Calculated properties

At the r2SCAN level, YPdGa (P-62m) ((0001) biaxial strain, ε_∥ = -2.4%, ε_⊥ = 0) shows an average in-plane stress (tensile positive) of -6.306 GPa.